Calculated properties

When GaSnF<sub>5</sub> [Immm] is calculated with r²SCAN, the a-axis hole mass m<sub>h</sub>,a is 0.95 m₀, the effective hole mass along the crystallographic c axis is 3.2 m₀ and the m<sub>h</sub>* (∥ b) is 12 m₀.
When Cl substituting for O (site 3 of 4) in Cu3Nb2O8 [P-1] (12.5% Cl) is calculated with r²SCAN (remark: not the ground state), the a is 5.358 angstrom, the unit-cell parameter b is 5.601 angstrom, the length of lattice vector c is 6.215 angstrom, the ⟨d<sub>NN</sub>⟩ (dopant site, 3-fold coordination) is 2.432 angstrom and the relative change in volume per atom is 8.402 %.
As measured, Mo3B2 (P4/mbm) has a density of 9.07 g/cm³ (tetragonal, theoretical density from lattice). When Mo3B2 [P4/mbm] is calculated with r²SCAN, the ΔV<sub>ZP</sub>/V<sub>static</sub> is 0.51 % of volume, the equilibrium volume at 300 K is 11.45 Å3/atom, the ρ(300 K) is 8.97 g/cm3, the static-lattice bulk modulus is 313 GPa, the bulk modulus (0 K) is 308 GPa and the bulk modulus (300 K) is 304 GPa.
When Pt migration by the interstitial mechanism in SiO2 [P3221] (α-quartz, charge 0) is calculated with HSE, the migration barrier height along [0 0 1] is 0.47 eV.
When CdAl<sub>4</sub>As<sub>4</sub>S [R3m] is calculated with r²SCAN, the 1D u<sub>rms</sub>(Cd) at 298 K is 0.121 angstrom, the 1D u<sub>rms</sub>(Al) at 298 K is 0.092 angstrom, the 1D u<sub>rms</sub>(As) at 298 K is 0.086 angstrom and the 1D u<sub>rms</sub>(S) at 298 K is 0.102 angstrom.
When the (20-1) facet of TlSeS [C2] is calculated with r2SCAN+rVV10 (remark: perhaps lowered by a distortion), the surface formation energy is 0.28 J m⁻².
We ran r2SCAN+rVV10 on Pt<sub>3</sub>RhTe<sub>8</sub> [C2/m] and found that its N(E<sub>F</sub>) including spin-orbit coupling is 0.19 per eV per atom.
When Hf<sub>3</sub>SnS<sub>5</sub>Te<sub>3</sub> [P3m1] is calculated with HSEsol, the calculated energy gap is 0.00 eV.
When ScTi<sub>2</sub>N<sub>2</sub> [Immm] is calculated with r²SCAN, the B<sub>0</sub> is 181 GPa.
We ran r²SCAN on β-NbH and found that its plasma frequency ω<sub>p</sub> is 5.7 eV, its Fermi-surface rms of the electron group velocity is 0.73 ×10⁶ m/s, its DOS at E<sub>F</sub> summed over both spin channels is 0.25 per eV per atom, its EPC constant λ is 0.30, its transport electron-phonon coupling constant is 0.29 and its phonon energy ħω where cumulative λ<sub>tr</sub>(ω) reaches λ<sub>tr</sub>/2 is 21 meV.
We ran vdW-DF-cx on Cs<sub>2</sub>MnF<sub>6</sub> [P-3m1] ((0001) biaxial strain, ε<sub>∥</sub> = +2%, ε<sub>⊥</sub> = 0) and found that its magnetic moment is 0.33 μB/atom.
When Ta<sub>3</sub>Nb<sub>2</sub>Al [Cmmm] is calculated with r²SCAN, the plasma frequency ω<sub>p</sub> is 4.48 eV, the rms band velocity at the Fermi level is 4.01 ×10⁵ m/s, the ρ<sub>0</sub> × λ is 10.6 ×10⁻¹⁶ Ω m², the minimum plasma frequency is 3.84 eV, the plasma frequency along the direction where it is highest is 5.30 eV and the figure of merit ρλ along the optimal transport axis is 7.73 ×10⁻¹⁶ Ω m².